DFT results

- In6GaP4As3 [Cm], Sn substituting for As (next to 4 In), 1 in 9: r2SCAN-L computed occupied-unoccupied gap 0.000 eV